Simulation summary

At the DFT-r2SCAN level, a substitutional strontium impurity at the barium site (Sr_{Ba}) in barium tin germanide (BaSn2Ge2) (I4/mmm, tetragonal) (sublattice concentration 1/5) shows a density of states within about 0.4 eV of the Fermi energy of 0.361 states/eV per atom.
According to DFT-PBEsol, Mg2ScN (R-3m) has a lowest q = 0 optical phonon frequency ν_opt (minus sign if imaginary) of 59.35 cm⁻¹.
According to DFT-r2SCAN, the (01-12) surface of Sr3Ge2Te6 (R-3c) has an E_vac − E_VBM of 4.79 eV.
At the DFT-HSE06 level, AgScSrSSe2 (Cmcm, orthorhombic) shows a computed band gap of 1.94 eV.
According to PBEsol+DMFT, strontium nickel platinum oxide (Sr3NiPtO6) (R-3c, rhombohedral) has a largest lasting magnetic moment of any d shell in the paramagnetic regime of 1.911 μ_B and a maximum instantaneous local moment of a d shell of 1.938 μ_B.
At the DFT-r2SCAN level, the Ti-Au-In compound TiAu4In (Pmmm, orthorhombic) shows a product of resistivity and electron mean free path along the least favourable axis of 31.9 ×10⁻¹⁶ Ω m² and a current spin polarization of -32 %.
According to DFT-r2SCAN, LaCu2InO5 (Pnma) has a magnetic moment per atom of 0.00 μB/atom.
According to DFT-PBEsol, a substitutional zinc impurity at the cadmium site (Zn_{Cd}) in SnCdAsSb (R3m, rhombohedral) (sublattice concentration 1/7) has a density of states within about 0.4 eV of the Fermi energy of 0.115 states/eV per atom.
According to PBEsol on HSE06 bands + spin-orbit coupling, InAlP2 (P-4m2) has a μh,ab (300 K) of 196.5 cm² V⁻¹ s⁻¹, a hole mobility parallel to c at room temperature of 186.8 cm² V⁻¹ s⁻¹, a mean μp within the strained plane at room temperature of 191.6 cm² V⁻¹ s⁻¹ and a hole mobility perpendicular to the strained plane at room temperature of 196.5 cm² V⁻¹ s⁻¹.
At the DFT-r2SCAN level, Sc6AsP5 (C2/m, monoclinic) shows a volume of 19.1 Å³ per atom.
According to r2SCAN+rVV10 and HSE06, AuSnF6 (P-1) has a frequency of the strongest IR mode of 521 cm⁻¹, an absolute infrared intensity of the most intense band of 554 km/mol, an infrared intensity sum of 1915 km/mol and a maximum polar-mode LO frequency ωLO of 661 cm⁻¹.
At the r2SCAN shifted to the HSE06 gap level, Tl2SrMgF6 (C2/m) shows a direct absorption onset at α = 1 μm⁻¹ of 5.47 eV, a computed onset–gap separation (E_onset − E_gap) of 0.03 eV, a direct absorption onset at α = 10 μm⁻¹ of 5.73 eV, a direct optical absorption coefficient α at λ = 589 nm of 0.00 per μm and a limiting efficiency of a 0.5-micrometre-thick solar cell based on the direct absorption spectrum of 0.0 %.
According to DFT-HSE06, zirconium titanium niobium germanide (Zr3TiNb2Ge4) (Amm2, orthorhombic) ([001]–[010] shear strain: +4.5%) has a computed band gap of 0.00 eV.
At the DFT-HSE06 level, SrS2C2N2 (C2/c, monoclinic) shows a computed Eg^dir of 5.11 eV, a computed band gap with SOC of 5.01 eV, a density of 2.45 g/cc and an energy relative to competing phases of 203 meV atom⁻¹.
At the r2SCAN + spin-orbit coupling level, hafnium iridium boride (Hf3Ir5B2) (P4/mbm, tetragonal) (remark: The undoped crystal's own electrons and holes change the coefficient by 10 μV/K or more up to 10²¹ per cm³ at 300 K, up to 10²¹ at 600 K and up to 10²¹ at 900 K, and the second set's often at heavier doping and lower temperature too. Those values, of which some even have their sign reversed, hang on the overlap, and on giving electrons and holes the same relaxation time. r2SCAN can close a real gap. HSE06 gives these bands no gap) shows an intrinsic Seebeck coefficient along the a axis at room temperature of -35 uV/K, an intrinsic Seebeck coefficient along the a axis at 600 K of -62 uV/K, an intrinsic Seebeck coefficient along the a axis at 900 K of -75 uV/K, a Seebeck coefficient along c at zero doping and T = 300 K of 1 uV/K, a Seebeck coefficient along c at zero doping and T = 600 K of 0 uV/K and a Seebeck coefficient along c at zero doping and T = 900 K of -2 uV/K.
At the DFT-PBEsol level, the Li-Nb-Pt compound LiNbPt2 (P4/mmm, tetragonal) (remark: doubtful) shows a C33 of 180.6 GPa.
According to DFT-r2SCAN, AgPd (I41/amd) (remark: doubtful) has a mean carrier speed at the Fermi energy of 5.889 10⁵ m/s.
At the r2SCAN+rVV10 level, radium actinium silver telluride (RaAcAgTe3) (Cmcm, orthorhombic) shows a shortest Ag–Te distance of 2.84 angstrom, a shortest Ac–Te distance of 3.27 angstrom and a shortest Ra–Te distance of 3.56 angstrom.
According to r2SCAN+rVV10, the (10-10) surface of Hf2AlN MAX phase (P63/mmc) has a work function φ of 3.82 eV.
At the r2SCAN+U+rVV10 level, FeAmI6 (C2/m) shows an EFG Vzz (Fe) of -15.9 ×10²¹ V/m² and a ηQ(Fe) of 0.12.
According to r2SCAN with HSE06 band edges, a substitutional potassium impurity at the barium site (K_{Ba}) in barium magnesium fluoride (Ba2Mg3F10) (C2/m, monoclinic) (on the 4i (0.11, 0, 0.72) site) (remark: further charges may be stable) has a zero-phonon line (ZPL) for electron capture at q = 0 of 6.96 eV, a lattice reorganization energy λ (e⁻ capture, initial q = 0) of 2.79 eV, an average phonon energy ⟨ħω⟩ for electron trapping at a defect of charge 0 of 52 meV, a lower-bound estimate of the Huang–Rhys parameter S for electron trapping in charge state 0 of 53.8, a classical activation energy for non-radiative electron capture by a centre of charge 0 of 1.56 eV and an Eem (radiative e⁻ capture, initial charge 0) of 4.17 eV.
According to r2SCAN+rVV10 shifted to the HSE06 gap, sodium terbium yttrium selenide (Na2TbYSe4) (P2/m, monoclinic) has a RI (long-wavelength limit) of 2.37, an optical permittivity ε_opt of 5.60, a n(589 nm) of 2.52, a Δn(λ → ∞) of 0.127, a birefringence at 589 nm of 0.173 and a direct absorption onset at α = 1 μm⁻¹ of 3.56 eV.
According to DFT-r2SCAN, yttrium rhodium antimonide (Y2RhSb) (P21/m, monoclinic) has an interband imaginary permittivity ε″ at 0.5 eV of 23, an interband imaginary permittivity ε″ at 0.75 eV of 25, an interband imaginary permittivity ε″ at 1 eV of 28, an interband imaginary permittivity ε″ at 1.25 eV of 25, an interband imaginary permittivity ε″ at 1.5 eV of 23 and an interband imaginary permittivity ε″ at 2 eV of 17.
At the DFT (LDA) level, a neutral missing silicon atom (v_{Si}) (site 2 of 3) in a sheet of SiAs (cell size N_atoms = 36) shows a computed max. energy gap near EF of 0.660 eV and a computed electronic gap between occupied and empty levels of 0.496 eV.
At the DFT-r2SCAN level, Ag3CuCl4 (Pmn21) shows a density of 4.72 g/cc, an energy relative to competing phases of 40 meV atom⁻¹ and a cohesive energy of 2.81 eV atom⁻¹.
At the r2SCAN + spin-orbit coupling level, indium gallium arsenide (In2GaAs3) (I-4m2, tetragonal) (remark: The undoped crystal's own electrons and holes change the coefficient by 10 μV/K or more up to 10¹⁹ per cm³ at 600 K and up to 10¹⁹ at 900 K, and the second set's often at heavier doping and lower temperature too. Those values, of which some even have their sign reversed, hang on the gap, and on giving electrons and holes the same relaxation time. r2SCAN usually makes a gap too narrow. HSE06 gives these bands a gap of 0.49 eV) shows a Seebeck coefficient α at 600 K without doping of -140 uV/K and a Seebeck coefficient α at 900 K without doping of -104 uV/K.
At the DFT-r2SCAN level, the Nb-W compound NbW5 (Cmmm, orthorhombic) shows a real relative permittivity (n² − k²) at 633 nm of -2.5 and an imaginary part of the dielectric function at 633 nm of 25.
According to DFT-r2SCAN, the Y-Pt-In compound YPtIn4 (Cmcm, orthorhombic) has a G of 32 GPa and an elastic modulus of 86 GPa.
At the HSE12s level, a (100) film of LaAuGaAl2 (about 9 Å thick ({100} on the underlying tetragonal axes)) shows a density of states within about 0.2 eV of the Fermi energy of 0.466 states/eV per atom.
At the r2SCAN + spin-orbit coupling level, MgFeIr4Ga2 (P4/mmm) shows an anisotropy constant K of -2.53 MJ/m³, a MCA energy of -1.7 meV per magnetic atom and a μ₀M_spin of 0.46 T.
At the DFT-r2SCAN level, V2Ru2Pt3Au (Fmmm) (remark: doubtful) shows a magnetic moment per atom of 0.07 μB/atom.
According to DFT-r2SCAN, Ta2Nb5W (I4/mmm) has a volume of 17.7 Å³ per atom.